Calculated properties

tetragonal V<sub>3</sub>Rb<sub>2</sub>O<sub>8</sub> [#100] / derived from displacements and Berry phases for the dielectric response (r2SCAN+U) / wavenumber of the lowest infrared-active vibration: 41 cm-1